{"compound": "hexagonal Tc(10-11)/orthorhombic ZrSi(111) junction, coincidence cell 2", "method": "r²SCAN+rVV10", "ideal work of separation [J/m2]": 4.39, "shortest nearest-neighbor distance across the interface [Å]": 2.42, "contact potential difference [eV]": 0.626}
{"compound": "cubic CaO(100)/tetragonal BaAl2Te4(100) junction", "method": "r²SCAN+rVV10", "ideal work of separation [J/m2]": 0.238, "shortest nearest-neighbor distance across the interface [Å]": 3.33, "potential step due to the interface dipole [eV]": -0.118}
{"compound": "tetragonal Nb3B2(100)/orthorhombic AuSn4(001) junction", "method": "r²SCAN+rVV10", "ideal work of separation [J/m2]": 2.83, "shortest nearest-neighbor distance across the interface [Å]": 2.51, "contact potential difference [eV]": -0.40}
{"compound": "orthorhombic Ca3SiO(001)/cubic GaN(110) junction", "method": "r²SCAN+rVV10", "ideal work of separation [J/m2]": 1.44, "shortest nearest-neighbor distance across the interface [Å]": 2.28, "potential step due to the interface dipole [eV]": -2.02}
{"compound": "cubic NaCl(110)/rhombohedral CuAlO2(01-12) junction", "method": "r²SCAN+rVV10", "ideal work of separation [J/m2]": 0.376, "shortest nearest-neighbor distance across the interface [Å]": 2.64, "potential step due to the interface dipole [eV]": -0.619}
{"compound": "bcc Cs(110)/tetragonal Bi2O2Te(103) junction", "method": "r²SCAN+rVV10", "remark": "this method failed a lab check: work of separation", "ideal work of separation [J/m2]": 0.792}
{"compound": "tetragonal TiAl3(101)/hexagonal CdS(10-10) junction, coincidence cell 2", "method": "r²SCAN+rVV10", "remark": "this method failed a lab check: work of separation", "ideal work of separation [J/m2]": 1.47}
{"compound": "C2/m HgCdO2(100) on Pmc21 ScAlN2(010) [wurtzite (10-10)]", "method": "r²SCAN+rVV10", "ideal work of separation [J/m2]": 1.86, "shortest nearest-neighbor distance across the interface [Å]": 2.09, "potential step due to the interface dipole [eV]": 0.933}
{"compound": "tetragonal Tb2O2Te(101)/hexagonal WSe2(0001) junction", "method": "r²SCAN+rVV10", "ideal work of separation [J/m2]": 0.490, "shortest nearest-neighbor distance across the interface [Å]": 3.10, "potential step due to the interface dipole [eV]": -1.21}
{"compound": "kesterite Cu2ZnSnS4(100)/cubic SrTiO3(100) junction", "method": "r²SCAN+rVV10", "ideal work of separation [J/m2]": 0.46, "shortest nearest-neighbor distance across the interface [Å]": 1.67, "potential step due to the interface dipole [eV]": 0.94}
{"compound": "hexagonal CdSe(11-20)/tetragonal Sr2ZnN2(110) junction", "method": "r²SCAN+rVV10", "ideal work of separation [J/m2]": 0.84, "shortest nearest-neighbor distance across the interface [Å]": 2.31, "potential step due to the interface dipole [eV]": 2.08}
{"compound": "RuAl(110) on SrO(110)", "method": "r²SCAN+rVV10", "remark": "this method failed a lab check: a work of adhesion's change between two substrates", "ideal work of separation [J/m2]": 1.51, "work of adhesion (capped at twice the metal surface energy) [J/m2]": 1.51, "equilibrium wetting angle θ_eq [deg]": 116}
{"compound": "Pm-3m ZrRh3(100) on Pnma Sr2Si(001)", "method": "r²SCAN+rVV10", "remark": "this method failed a lab check: work of separation", "ideal work of separation [J/m2]": 2.80}
{"compound": "cubic BeS(110)/tetragonal ZnCN2(110) junction", "method": "r²SCAN+rVV10", "ideal work of separation [J/m2]": 0.70, "shortest nearest-neighbor distance across the interface [Å]": 1.70, "potential step due to the interface dipole [eV]": 0.39}
{"compound": "Cu(001) on YVO4(110) (zircon structure)", "method": "r²SCAN+rVV10", "remark": "this method failed a lab check: a work of adhesion's change between two substrates", "ideal work of separation [J/m2]": 0.840, "work of adhesion (capped at twice the metal surface energy) [J/m2]": 0.840, "equilibrium wetting angle θ_eq [deg]": 126}
{"compound": "cubic BaF2(111)/cubic LiCl(100) junction", "method": "r²SCAN+rVV10", "ideal work of separation [J/m2]": 0.484, "shortest nearest-neighbor distance across the interface [Å]": 1.92, "potential step due to the interface dipole [eV]": -1.11}
{"compound": "hexagonal ZnS(10-10) [4H polytype]/orthorhombic SrV2O6(100) junction", "method": "r²SCAN+rVV10", "ideal work of separation [J/m2]": 0.49, "shortest nearest-neighbor distance across the interface [Å]": 1.98, "potential step due to the interface dipole [eV]": -0.11}
{"compound": "trigonal CaMg2Sb2(10-11)/tetragonal MgF2(101) junction", "method": "r²SCAN+rVV10", "ideal work of separation [J/m2]": 0.65, "shortest nearest-neighbor distance across the interface [Å]": 2.03, "potential step due to the interface dipole [eV]": 0.43}
{"compound": "α-Al(100)/L-Mg2NF(001) junction", "method": "r²SCAN+rVV10", "remark": "this method failed a lab check: work of separation", "ideal work of separation [J/m2]": 1.00}
{"compound": "cubic RbCl(100)/orthorhombic SrZnO2(101) junction", "method": "r²SCAN+rVV10", "ideal work of separation [J/m2]": 0.475, "shortest nearest-neighbor distance across the interface [Å]": 2.46, "potential step due to the interface dipole [eV]": -0.194}
{"compound": "rhombohedral Al2O3(01-12)/cubic BAs(110) junction", "method": "r²SCAN+rVV10", "ideal work of separation [J/m2]": 1.10, "shortest nearest-neighbor distance across the interface [Å]": 1.50, "potential step due to the interface dipole [eV]": -1.75}
{"compound": "hexagonal V2AlC(0001)/orthorhombic Si2N2O(010) junction", "method": "r²SCAN+rVV10", "remark": "this method failed a lab check: work of separation", "ideal work of separation [J/m2]": 3.47}
{"compound": "cubic ScN(100)/zinc-blende ZnTe(100) junction", "method": "r²SCAN+rVV10", "ideal work of separation [J/m2]": 0.90, "shortest nearest-neighbor distance across the interface [Å]": 2.00, "potential step due to the interface dipole [eV]": -1.45}
{"compound": "double perovskite Ca3WO6(010)/cubic SrTiO3(110) junction", "method": "r²SCAN+rVV10", "ideal work of separation [J/m2]": 2.55, "shortest nearest-neighbor distance across the interface [Å]": 1.86, "potential step due to the interface dipole [eV]": -0.325}